Crystal & Space group & Method & Unit cell volume (4 atoms) [Å³] \\
\hline
NaCuBrI & P3m1, trigonal & DFT-r2SCAN & 123.7 \\